Calculated properties

Calculations on Zn2Ba2Sb2O in P63/mmc (with the lattice vectors of Sr2Zn2Sb2O) with HSE12s yield a theoretical band-gap energy of 0.9 eV.
Calculations on Ba3Be4Si4B4O21 in P21 with r²SCAN yield a shear modulus G of 87 GPa and an elastic modulus (E) of 208 GPa.
With r²SCAN shifted to the HSE06 gap, we obtain for Ir3RhK4S8 in R-3m an ordinary index n_o at 589 nm (E ⊥ c) of 3.43 and a n_c(589 nm) of 2.71.
With GGA-PBEsol, we obtain for Cu3Au-type Ni3Pt (biaxial ε_∥ = +1%, (110) plane) a min. optical phonon freq. at Γ (imag. as negative) of 153.4 1/cm.
Calculations on S on F's site in NH4CsF2 in Pnma (site 4c at 0.26 0.25 0.5) with r²SCAN with HSE06 band edges (remark: further charges may be stable) yield a number of unpaired electrons in the +3 charge state of 0.00, a number of unpaired electrons in the +1 charge state of 0.00, a number of unpaired electrons in the 0 charge state of 1 and a number of unpaired electrons in the -1 charge state of 0.00.
Calculations on C6H14Cl4N4 in Pnnm with r²SCAN+rVV10 (remark: without LO-TO splitting) yield a highest-frequency Γ mode without LO–TO splitting of 3207 1/cm.
With r²SCAN, we obtain for Co3MnAs4 in P2/m a Mn magnetic moment of 3.56 Bohr magnetons.
Calculations on Hf3Sc in Pmm2 with r²SCAN yield a Sc 3d partial density of states at the Fermi level per eV per Sc atom of 0.45 and a Hf 5d partial density of states at the Fermi level per eV per Hf atom of 0.61.
Calculations on Rb2OSeCl4 in Cmcm with r²SCAN+rVV10 yield a volume per atom of 28 Å³/atom.
With r²SCAN, we obtain for Mg4Ni7Ge6 in Im-3m a formation energy of -0.4 eV per atom.
Calculations on InBaLi in I4/mmm with r²SCAN yield a maximum ρλ over the transport axes of 312 ×10⁻¹⁶ Ω m².
Calculations on Al6P5As in C2 with GGA-PBEsol yield a bulk modulus B_0 of 84 GPa.
With AM05, we obtain for Al3ZnSc2 in Pmm2 (remark: doubtful: it includes the strain energy of another functional's geometry) a formation energy of -0.5 eV per atom.
With HSE, we obtain for a complex of a Mg-for-Si substitution and a C-for-N substitution (Mg_Si–C_N) in beta-trisilicon tetranitride in P63/m (remark: C_N–Mg_Si(+3) can rearrange into a lower defect; C_N–Mg_Si can rearrange into a lower defect) an association energy (C_N^• + Mg_Si^× + 2 h⁺ → (C_N–Mg_Si)^•••, energy cost of separating the pair) of 1.48 eV.
Calculations on a Li-for-Ca substitution (Li_Ca) in ZrY2CaO6 in R3 with r²SCAN with HSE06 band edges yield an acceptor ionization energy (-1/0) of 1.14 eV and an E_CBM - E(-1/0) of 5.09 eV.
With r²SCAN + SOC, we obtain for Zn2CaN2 in P-3m1 a valence-band spin splitting of 0.00 meV, a spin-splitting coefficient α_VB of 0.00 eV Å, a conduction-electron spin splitting of 0.00 meV and a conduction-band spin-splitting coefficient α of 0.00 eV Å.